At the rVV10 level, an isolated sheet of WO₂Cl₂ [Cc] (2-layer slab) shows an energy of cleavage of 0.2 J/m².